Calculated properties

Crystal, Space group, Theory, Result
Pd4Al3Si, R3, r2SCAN meta-GGA, ε2^inter(3 eV) 16; ε2^inter(5 eV) 6.8
Ba2Pd12Si7, P-6, r2SCAN meta-GGA, ε2^inter(0.5 eV) 82; ε2^inter(0.75 eV) 60; ε2^inter(1 eV) 45; ε2^inter(1.25 eV) 32; ε2^inter(1.5 eV) 24; ε2^inter(2 eV) 16
Pd2Ge, I4/mmm, r2SCAN meta-GGA, ε2^inter(0.5 eV) 29; ε2^inter(0.75 eV) 17; ε2^inter(1 eV) 19; ε2^inter(1.25 eV) 17; ε2^inter(1.5 eV) 14; ε2^inter(2 eV) 12
ScTiSi, P-62m, r2SCAN meta-GGA, ε2^inter(0.5 eV) 56; ε2^inter(0.75 eV) 35; ε2^inter(1 eV) 29; ε2^inter(1.25 eV) 25; ε2^inter(1.5 eV) 20; ε2^inter(2 eV) 16